Task: estimate the PET-OMat-S+D3(BJ) (machine-learned potential) result for tetragonal magnesium cadmium zinc sulfide (MgCd2ZnS4) in No. 111.
Answer: unit cell volume 183.3 Å³ and number of formula units Z 1

Task: estimate the r2SCAN result for tetragonal intermetallic Ni5Ir3 in No. 123.
Answer: unit-cell volume 96.64 Å³, number of formula units Z 1 and volume per atom 12.08 Å³

Task: estimate the MACE-MPA-0 (machine-learned potential) result for trigonal calcium tin germanide (CaSn2Ge2) in No. 164.
Answer: volume of the conventional unit cell 134.4 Å³ and number of atoms in the cell 5

Q: What does MEAM (force field) give for MnFeCo2Ni4 in Pmm2?
A: The unit cell volume (Z = 1) is 90.03 Å³.

Task: estimate the r2SCAN result for Mg3La4Ag in P4/mmm.
Answer: volume of the unit cell 242.9 Å³ and number of atoms in the cell 8

Q: What does r2SCAN+SOC give for monoclinic Hf3Si5Ge in No. 5?
A: The unit-cell volume (Z = 2) is 292.4 Å³.

Q: What does PET-OMat-S (machine-learned potential) give for monoclinic Ag4SiGeS6 in No. 8?
A: The unit cell volume is 535.4 Å³ and the number of atoms in the cell is 24.

Task: estimate the r2SCAN+rVV10 result for marcasite ruthenium diphosphide.
Answer: cell volume 86.94 Å³ and number of atoms in the cell 6

Task: estimate the LDA result for tetragonal cadmium actinium oxide (CdAc2O4) in No. 139.
Answer: cell volume 225.5 Å³ and number of formula units Z 2

Q: What does PBEsol give for anatase-type SnO2 in I41/amd?
A: The cell volume (12 atoms) is 164.1 Å³ and the volume per atom is 13.68 Å³.

Q: What does optB86b-vdW give for tetragonal LuOCl (lutetium oxide chloride) in No. 129?
A: The cell volume (Z = 2) is 95.70 Å³.

Task: estimate the r2SCAN result for cubic perovskite PdCaH3.
Answer: unit cell volume (5 atoms) 50.65 Å³